DFT results

Within r²SCAN, Ge2 Pd1 [Pnnm] is found to have a shear modulus of 47.4 GPa, an E-modulus of 125 GPa, a Poisson coefficient of 0.32, a mass per unit volume of 7.92 g cm⁻³, a bulk modulus of 109 GPa and a universal elastic anisotropy (A_U) of 0.76.

Within r²SCAN, Ga3 Pd1 Zr3 [C2/m] is found to have a Ga–Ga nearest-neighbor distance of 2.45 Å, a minimum palladium–gallium bond distance d_min of 2.45 Å and a minimum zirconium–gallium bond distance d_min of 2.80 Å.

Ag1 F6 Li1 Si1 [P-31c] was studied in HSE06, where its theoretical direct band gap equals 5.39 eV.

Within r²SCAN+rVV10, Cl6 Na1 Ru1 [R-3m] is found to have a theoretical direct band gap of 1.09 eV.

ordered Na0.5Li0.5HS [Pm] was studied in r²SCAN, where its heat of formation equals -0.8 eV/atom.

Interstitial palladium (Pd_i) diffusion in β-Si3N4 (charge state 0) was studied in HSE06 (remark: this method missed its lab check), where its [0 0 1] migration barrier equals 0.24 eV.

Within r²SCAN, Al2 Cr1 Ti3 [Cmmm] is found to have a product of resistivity and electron mean free path along the least favourable axis of 58.1 ×10⁻¹⁶ Ω m².

Within r²SCAN+rVV10, K3 La2 Se6 Y1 [C2/m] is found to have a theoretical E_gap of 2.5 eV.

C12H11ClN4O2Pd [C2/m] was studied in r²SCAN+rVV10, where its mean Bader effective charge Q_B of Pd equals 0.83 e, its mean Bader effective charge Q_B of C equals 0.26 e, its mean Bader effective charge Q_B of O equals -0.67 e, its mean Bader effective charge Q_B of N equals -0.91 e, its mean Bader effective charge Q_B of H equals 0.16 e and its mean Bader effective charge Q_B of Cl equals -0.78 e.

Within r²SCAN, Ag1 Au8 Zn2 [C2/m] is found to have an elastic tensor component C44 of 27.5 GPa, an elastic tensor component C55 of 15.3 GPa, an elastic tensor component C66 of 38.5 GPa, an elastic tensor component C15 of -3.4 GPa, an elastic tensor component C25 of 5.2 GPa and an elastic tensor component C35 of 2.5 GPa.

GaAl5Sb2As4 [P-4m2] was studied in r²SCAN+rVV10, where its shear modulus equals 40 GPa and its E-modulus equals 101 GPa.

Bi1 Br4 Hg1 Sn1 Tl1 [Cm] was studied in r²SCAN+D3(BJ), where its heat of formation equals -0.7 eV/atom.